According to r2SCAN+U, RbUBr<sub>5</sub> (C2/c, #15) has a VB1–VB2 splitting in the spin channel of the VBM of 0.01 eV.

According to DFT-r2SCAN, the (100) surface of Cu2HgSnSe2S2 (C2) has a valence band maximum below the vacuum level of 5.0 eV.

At the DFT-r2SCAN level, Ba3Rh(BO3)3 (R-3) shows a B/G of 2.21, a longitudinal wave speed c<sub>L</sub> of 5.31 km s⁻¹, a shear wave velocity of 2.82 km s⁻¹, a mean acoustic wave velocity of 3.15 km s⁻¹, a θ<sub>D</sub> of 397 K and a minimum lattice thermal conductivity of 1.1 W/mK.

According to DFT-r2SCAN, the (11-24) surface of NiAs-type MgS (P63/mmc) has a valence band maximum below the vacuum level of 5.6 eV.

According to DFT-PBEsol, β-hafnium molybdate (C2/c, #15) has a wavenumber of the lowest-lying optical phonon at the Brillouin zone centre (negative if imaginary) of 63.83 cm-1, an average high-frequency dielectric constant of 4.860 and a directionally averaged long-wavelength refractive index of 2.204.

At the DFT-r2SCAN level, FeCo<sub>5</sub>Ge<sub>3</sub>(10-10) surface (P6<sub>3</sub>/mcm, #193) (remark: on the first side of (10−10), next to Co) shows a dissociative adsorption barrier of gas-phase CH<sub>4</sub> (r2SCAN) of 1.061 eV, a r2SCAN dissociative adsorption energy of CH<sub>4</sub> (adjacent fragments) of 0.70 eV and a transition-state energy E<sub>TS</sub> for dissociative adsorption of CH<sub>4</sub> (r²SCAN) of 1.06 eV.

According to DFT-r2SCAN, Sr<sub>3</sub>AgZn(101) surface (P2<sub>1</sub>/m, #11) has a work function of 2.5 eV.

According to DFT-r2SCAN, RaAg<sub>2</sub>SiS<sub>4</sub> (I222, #23) has a convex hull distance ΔE<sub>hull</sub> of 0.0 meV/atom, a cohesive energy per atom of 4.01 eV per atom, a calculated density of 5.14 g/cm^3 and a formation energy with SOC of -1.042 eV per atom.

At the r2SCAN+rVV10 level, Sn<sub>3</sub>O<sub>5</sub>Te (P2/m, #10) shows a net magnetization of 0.0 μB per atom.

At the r2SCAN+rVV10 level, the SiH/In2Se3-oct vdW heterojunction (remark: unreliable, as it has next to no gap) shows an adhesion energy of 8.31 meV Å⁻², an interlayer distance d of 2.71 Å and an interface dipole (ID) of -0.213 eV.

According to r2SCAN + SOC, C<sub>8</sub>H<sub>3</sub>NOS<sub>2</sub> (P2<sub>1</sub>/c, #14) has a spin splitting of the valence band of 0.00 meV, a valence-band spin-splitting constant of 0.00 eV Å, a spin splitting of the conduction band of 0.00 meV and a conduction band spin splitting parameter α<sub>c</sub> of 0.00 eV Å.

According to DFT-r2SCAN, ScNiRhSi<sub>2</sub> (I-4m2, #119) has an imaginary part of the interband dielectric function at 0.5 eV of 64, an imaginary part of the interband dielectric function at 0.75 eV of 45, an imaginary part of the interband dielectric function at 1 eV of 38, an imaginary part of the interband dielectric function at 1.25 eV of 30, an imaginary part of the interband dielectric function at 1.5 eV of 22 and an imaginary part of the interband dielectric function at 2 eV of 17.

According to r2SCAN+rVV10, CaSe (100)/BiOF (001) has a work of separation of 0.602 J/m^2, a shortest nearest-neighbor distance across the interface of 2.36 Å and a dipole-induced potential shift at the interface of 0.529 eV.

At the r2SCAN+D3(BJ) level, an ultrathin sheet of ZrSn<sub>2</sub>S<sub>6</sub> (P-31m, #162) (2 layers thick) shows a conduction-band effective mass of 0.43 m0.

At the r2SCAN+rVV10 level, Li<sub>2</sub>Ca<sub>6</sub>NiCu<sub>3</sub>As<sub>6</sub>(30-34) surface (P-62m, #189) (spin-unpolarized) shows a work function of 3.7 eV.

At the DFT-r2SCAN level, L12 TaIr<sub>3</sub> shows a C<sub>11</sub> of 585 GPa, a C<sub>12</sub> of 235 GPa and a C<sub>44</sub> of 276 GPa.